First-principles data

Mo1 O2 Y2 (I4/mmm, #139) by r2SCAN meta-GGA -> cell volume V (Z = 2) 188.5 Å³
O4 Pb1 Ti1 (P2/c, #13) by r2SCAN+rVV10 -> volume of the unit cell 285.6 Å³, number of atoms in the cell 24
O3 Si1 Sn1 (Amm2, #38) by DFT-LDA -> cell volume V 127.1 Å³, number of atoms in the cell 10
B2 RuGa by rev-vdW-DF2 -> unit cell volume (Z = 1) 27.36 Å³, volume per atom 13.68 Å³
Au1 In1 Mg1 Se3 (P1, #1) by r2SCAN+rVV10 -> unit cell volume 159.3 Å³, number of formula units Z 1, volume per atom 26.55 Å³
zinc blende PbTe (F-43m, #216) by DFT-LDA -> volume of the conventional unit cell 363.3 Å³, number of formula units Z 4
In2 Pd9 Pt1 (P4/mmm, #123) by r2SCAN meta-GGA -> unit-cell volume (12 atoms) 187.3 Å³
Si2 Sr1 (Cmmm, #65) by r2SCAN meta-GGA -> unit cell volume (Z = 10) 689.7 Å³
Ti3VW2Rh3Ga3 (Imm2) by r2SCAN meta-GGA (remark: not the ground state) -> cell volume V (Z = 2) 354.1 Å³
H1 Si1 (R-3m, #166) by DFT-LDA -> unit-cell volume (hexagonal axes, Z = 6) 176.5 Å³, volume per atom 14.71 Å³
Cu1 Ga1 Pd2 (P4/mmm, #123) by PET-OMat-S (machine-learned potential) -> unit cell volume (Z = 1) 56.72 Å³
HfZr3O8 (Cmmm) by SevenNet-0 (machine-learned potential) -> cell volume 270.1 Å³, number of atoms in the cell 24
Al1 Li1 S2 (I-42d, #122) by HSE06 hybrid DFT -> unit cell volume 315.7 Å³, number of formula units Z 4
Ag2 Hf1 Mg1 Se4 (I-4, #82) by AM05 -> unit cell volume 426.7 Å³, number of atoms in the cell 16, volume per atom 26.67 Å³
K1 S2 Se2 Si1 Y1 (P2_1, #4) by HSE06 hybrid DFT -> cell volume V (Z = 2) 375.2 Å³, volume per atom 26.80 Å³
SmAl2C2 (P-3m1) by r2SCAN meta-GGA -> cell volume 66.35 Å³, number of atoms in the cell 5
Eu1 La1 Mn2 O6 (P4/mmm, #123) by PET-OMat-S (machine-learned potential) -> cell volume 119.5 Å³, number of atoms in the cell 10
Ga1 O3 Sb1 (R-3, #148) by rev-vdW-DF2 -> conventional cell volume (hexagonal axes, 30 atoms) 453.9 Å³
Cd2 S1 Se1 (Pmn2_1, #31) by PET-OMAD-S (machine-learned potential) -> unit cell volume 211.1 Å³, number of formula units Z 2, volume per atom 26.38 Å³
Li2TaBiO6 (R3) by MS1 -> unit cell volume (hexagonal axes, 30 atoms) 333.1 Å³, volume per atom 11.10 Å³
In3 La1 Mg1 Sr3 (R3m, #160) by DFT (PBEsol) -> volume of the conventional unit cell (hexagonal axes) 761.2 Å³, number of atoms in the cell 24
TiP-type MoC by AM05 -> cell volume (Z = 4) 81.52 Å³
ordered AlAs0.4P0.6 (R3m, #160) by r2SCAN meta-GGA -> unit cell volume (hexagonal axes) 643.7 Å³, number of atoms in the cell 30
Sn2Ge6S3Se5 (Pm) by DFT-LDA -> unit-cell volume 349.7 Å³, number of atoms in the cell 16